With r²SCAN+rVV10, harmonic, we obtain for Y2SnSe (I41/amd, #141) a single-axis r.m.s. atomic displacement √⟨u²⟩ of Sn at T = 298 K (r2SCAN with van der Waals correction) of 0.0812 Å.